TiFe2Co5 (I4/mmm)
functional: DFT-r2SCAN
unit cell volume (Z = 2): 187.2 Å³
volume per atom: 11.70 Å³

In$_3$Al$_3$SbAs$_4$P (Cm)
functional: SevenNet-0 (machine-learned potential)
unit cell volume: 644.5 Å³
number of atoms in the cell: 24
volume per atom: 26.85 Å³

Fe$_2$Sr$_3$O$_4$Cl$_2$ (I4/mmm)
functional: DFT-r2SCAN
unit cell volume: 363.2 Å³
number of formula units Z: 2

Sc$_3$KO$_4$ (R$\bar{3}$m)
functional: DFT-r2SCAN
unit cell volume (hexagonal axes): 295.0 Å³
number of formula units Z: 3
volume per atom: 12.29 Å³